compound  space group  case  method  remark  result
La3Zn  P4/mmm  -  r2SCAN meta-GGA  -  ε2 at 3 eV excluding the intraband (Drude) term 8.7; ε2 at 5 eV excluding the intraband (Drude) term 3.8
BrCLaN2  P21/m  -  r2SCAN meta-GGA  -  shear elastic modulus 38 GPa; Young's modulus (Y) 98 GPa
NbTi2  -  (001) film, t ≈ 13 Å, outermost Ti atoms replaced with Hf  GGA-PBEsol  -  E_vac − EF 3.4 eV
Ba3O9ScTa2  P-3m1  -  r2SCAN meta-GGA  -  calculated electronic band gap 0.0 eV
BaHf2O6Sr  I-42m  holes  HSE06 + SOC  -  Seebeck coefficient α for a doping density of 1e+18/cm³ at 600 K 815 μV K⁻¹; Seebeck coefficient α for a doping density of 1e+19/cm³ at 600 K 617 μV K⁻¹; Seebeck coefficient α for a doping density of 1e+20/cm³ at 600 K 418 μV K⁻¹; Seebeck coefficient α for a doping density of 1e+21/cm³ at 600 K 223 μV K⁻¹
Bi2O10Te2W  C2/c  -  r2SCAN+rVV10  -  hull distance 0.0 meV per atom; cohesive energy per atom 4.73 eV per atom; mass per unit volume 7.93 g/cm³; formation energy per atom including spin-orbit coupling -1.519 eV per atom
Ba4OSe3  R-3m  -  SevenNet-l3i5 (machine-learned potential)  -  K0 35 GPa
AuGaLaZn2  Imm2  -  r2SCAN meta-GGA  -  R(450 nm) 50 %; R(550 nm) 56 %; R(633 nm) 59 %; R(650 nm) 60 %
NiO8RuSr4  Cmmm  -  r2SCAN meta-GGA  -  shear elastic modulus 66 GPa; Young's modulus (Y) 169 GPa
MgIn2HfO6  R3  -  EV93  -  orientationally averaged electronic relative permittivity εr,∞ 4.065; n∞ (orientational average) 2.016; ne − no -0.057
Mo8P5 (100)  Pm  terminated by a half-occupied layer of P, with 2 Mo beneath  r2SCAN meta-GGA  -  E_vac − EF 4.5 eV
Mg3O4Zn  Pm-3m  F at the O position, 3d (0.5, 0, 0), growth limit minimizing the defect's ΔHf  r2SCAN with HSE06 band edges  -  E_form (EF at midgap) 0.46 eV
Cd2InNaS4 (100)  I-42m  film 9.0 angstroms in thickness  HSE06 hybrid DFT  -  surface energy per unit area 0.6 J m⁻²
F16Sb2Xe  P-1  -  r2SCAN+rVV10  -  hull distance 0.0 meV per atom; cohesive energy per atom 2.91 eV per atom; mass per unit volume 4.04 g/cm³; formation energy per atom including spin-orbit coupling -1.859 eV per atom
Br6CaGeTl2  R3  -  r2SCAN+rVV10 shifted to the HSE06 gap  -  n(E ⊥ c) at 589 nm 2.21; RI at 589 nm (along c) 2.16
BaPdTe3Y  Cmcm  -  r2SCAN+rVV10  -  barium 5d density of states at the Fermi energy per eV per barium atom 0.13; yttrium 4d density of states at the Fermi energy per eV per yttrium atom 0.22; palladium 4d density of states at the Fermi energy per eV per palladium atom 1.02; tellurium 5s density of states at the Fermi energy per eV per tellurium atom 0.010; tellurium 5p density of states at the Fermi energy per eV per tellurium atom 0.56
CaMg2Ru  Cmcm  -  r2SCAN meta-GGA  -  D(EF) 0.44 per eV per atom
fluorite-type NbH2  Fm-3m  -  r2SCAN meta-GGA  -  phonon cut-off frequency ν_max 1401 cm⁻¹; phonon band center 876 cm⁻¹; Debye temperature θD from the average phonon frequency 1681 K; maximum phonon gap 840 cm⁻¹; zero-point energy 163.0 meV per atom; constant-volume specific heat capacity at 298 K 0.300 kJ/(kg K)
Sr6Sn2N  P-3m1  -  r2SCAN meta-GGA  -  principal component of the electric field gradient at the nitrogen site 0.80 ×10²¹ V/m²; electric field gradient asymmetry η at the nitrogen nucleus 0.00; N NQCC (absolute value) 0.397 MHz; highest N NQR frequency 0.298 MHz
wolframite-type MgWO4  P2/c  -  r2SCAN meta-GGA  -  modulus of elasticity in shear (isotropic) 69.0 GPa; polycrystalline Young's modulus E 180 GPa; effective isotropic Poisson ratio 0.304; C11 235 GPa; C12 105 GPa; C13 105 GPa
amorphous Al0.78Si0.22OxNy (N/(N+O) = 0.2)  -  -  r2SCAN with HSE06's shift  a learned potential made the glass  calculated optical band gap (Tauc) 5.209 eV; refractive index n at λ = 633 nm 1.730
Ca2InIr2Sn3  Cm  -  r2SCAN meta-GGA  -  volume per atom 22 Å³/atom
scheelite MoO4Ra  -  -  HSE06 hybrid DFT  -  calculated Eg (direct) 5.64 eV; calculated band gap with SOC 5.61 eV; calculated minimum vertical band gap in the presence of SOC 5.61 eV
O-terminated diamond(001)/MoNi3 interface  -  -  r2SCAN with HSE06 band edges  this method failed its lab check  n-type barrier height 2.68 eV; p-type barrier height 2.61 eV